Computed values

* ordered Sr0.8Ca0.2Te (space group No. 139): r2SCAN shifted to the HSE06 gap+SOC refractive index at long wavelengths 2.35, electronic permittivity 5.53, refractive index at 589 nm 2.53, birefringence at long wavelengths 0.001, birefringence at 589 nm 0.002, onset of direct absorption at 1 per μm 2.93 eV
* C16H18ClNO2 (space group No. 4): hybrid DFT (HSE06) computed band gap 5.25 eV
* trirutile ZnTa2O6, electron transport: HSE06+SOC Seebeck coefficient at 600 K (doping 1e+18 per cm³) -746 μV/K, Seebeck coefficient at 600 K (doping 1e+19 per cm³) -547 μV/K, Seebeck coefficient at 600 K (doping 1e+20 per cm³) -349 μV/K, Seebeck coefficient at 600 K (doping 1e+21 per cm³) -156 μV/K
* Li6HgI8 (space group Fm-3m): hybrid DFT (HSE06) computed least direct gap 1.87 eV, computed band gap with spin-orbit coupling 1.74 eV, computed least direct gap with spin-orbit coupling 1.74 eV
* Cs2ThBr2Cl4 (space group No. 12): r2SCAN+rVV10 energy above hull 11 meV/atom, cohesive energy 4.19 eV/atom, density 4.29 g/cm³, formation energy with spin-orbit coupling -2.399 eV/atom
* Li3Mg2MoO6 (space group C2/m): r2SCAN+U net magnetic moment 0.00 μB/atom
* NaMo6Se8 (space group R-3): DFT (r2SCAN) elastic constant (C11) 54.1 GPa, elastic constant (C12) 33.5 GPa, elastic constant (C13) 28.7 GPa, elastic constant (C33) 116 GPa, elastic constant (C44) 25.4 GPa, elastic constant (C14) 9.8 GPa
* Sc5Pt4Sn (space group No. 123), ε_[100] = +2.4%, uniaxial: SCAN density of states within about 0.2 eV of the Fermi level 0.547 states/eV per atom
* Y3Mg2RhIr2Zn (space group No. 38): DFT (r2SCAN) width of hyperbolic range 0.00 eV, mean interband ε2 from 800 to 2500 nm 38
* stannite Cu2ZnSnS4, Cu_Zn, growth conditions most conducive to defect formation: r2SCAN with HSE06 band edges (remark: further charges may be stable) formation energy with Fermi level at valence band top (charge -1) 0.77 eV
* Zr3AlC (space group No. 221): DFT (r2SCAN) lattice constant a 4.519 Å, density 5.627 g/cm³, mean distance to the nearest neighbour 2.446 Å, shortest distance from Zr to its first shell of neighbours 2.259 Å, longest distance from Zr to its first shell of neighbours 2.259 Å
* MgHfIrTl (space group F-43m): PBEsol+D3(BJ)-ATM elastic constant C44 94.27 GPa, Poisson's ratio (Hill average) 0.387
* TaCu2 (10-10) (space group No. 191): DFT (r2SCAN) surface energy 2.58 J/m2
* K2SnAs2 (space group No. 72): r2SCAN+rVV10 shifted to the HSE06 gap refractive index at 589 nm (along a) 2.94, refractive index at 589 nm (along b) 3.09, refractive index at 589 nm (along c) 3.28
* Cr3Al2B4 (space group Immm): DFT (r2SCAN) bulk modulus 211 GPa
* Rb2Co2NiS4 (space group No. 69), Pd_Ni, site fraction 1/4: hybrid DFT (HSE06) lattice constant a 5.878 Å, lattice constant b 10.04 Å, lattice constant c 14.16 Å, mean distance from the doped site to its 4 nearest neighbours 2.330 Å, change in volume per atom 1.047 %
* ordered InAs0.8Sb0.2 (space group No. 44): DFT-PBEsol lowest optical phonon at the zone centre (negative if imaginary) 37.34 cm⁻¹
* WMoRuPt (space group No. 47): DFT (r2SCAN) (remark: metallic, and in good metals electrons carry most of the heat) electronic thermal conductivity by Wiedemann Franz at 300 K 59 W/(m K), bulk over shear modulus 1.83, longitudinal sound speed 5.82 km/s, transverse sound speed 3.27 km/s, mean sound speed 3.64 km/s, Debye temperature 440 K, minimum lattice thermal conductivity 1.1 W/(m K)
* Rh2FeSi (space group No. 63): DFT (r2SCAN) permittivity at 633 nm (ε1) 3.5, permittivity at 633 nm (ε2) 22
* CaMgSiO4 olivine, calculated at 300 K: DFT (r2SCAN) cubic forces at classical thermal displacements percent of harmonic 14, four phonon percent of heat carrying phonons scattering 5, tunnelling percent of conductivity 6
* YSc2MgAu4 (space group R-3m): DFT (r2SCAN) reflectance (450 nm) 41 %, reflectance (550 nm) 51 %, reflectance (633 nm) 59 %, reflectance (650 nm) 60 %
* tetragonal Ni12P5: DFT (r2SCAN) interband ε2 (0.5 eV) 58, interband ε2 (0.75 eV) 35, interband ε2 (1 eV) 36, interband ε2 (1.25 eV) 30, interband ε2 (1.5 eV) 25, interband ε2 (2 eV) 18
* Bi2SiO5 (space group Cmc21), electrons: HSE06+SOC highest power factor over relaxation time (300 K) 5.3 ×10¹⁰ W/(m K² s), highest power factor over relaxation time (600 K) 13 ×10¹⁰ W/(m K² s), highest power factor over relaxation time (900 K) 19 ×10¹⁰ W/(m K² s)
* Li2Mg2Si4O11 (space group No. 2): DFT (r2SCAN) energy above hull 13 meV/atom, cohesive energy 5.92 eV/atom, density 2.86 g/cm³